Calculated properties

r2SCAN+rVV10 run on Na2CeScSe4 (P2/m) finished: calculated band gap Eg = 0.41 eV